Simulation summary

Crystal & Space group & Method & Clean-limit λ_L (r2SCAN, SOC-corrected where applicable) [nm] & Coherence length ξ of the defect-free superconductor from r2SCAN, with any correction for spin-orbit interaction [nm] & λ × mean-squared phonon energy from r2SCAN (SOC correction included, if any) [meV²] & Logarithmic moment ω_log of the Eliashberg spectral function at the r2SCAN level, after any spin-orbit correction [meV] \\
\hline
Pd3Ti2 & #63 & DFT-r2SCAN & 77 & 1250 & 107 & 11.7 \\